Simulation summary

Compound  Symmetry  Functional  Shear modulus (Hill average) [GPa]  Young's modulus (Hill average) [GPa]  Elastic constant C11 [GPa]  Elastic constant C12 [GPa]  Elastic constant C13 [GPa]  Elastic constant C33 [GPa]
W₂Ag₂CuAl₃  P4mm  EAM (force field)  35.28  96.68  144.8  119.4  108.3  154.5